Computed values

r2SCAN meta-GGA gives monoclinic Ta4Hf8Sc4C15 (P2/c) a unit cell volume of 777.5 Å³ and a number of formula units Z of 2.
vdW-DF2 gives monoclinic RuP (C2/m) a unit cell volume (8 atoms) of 121.7 Å³.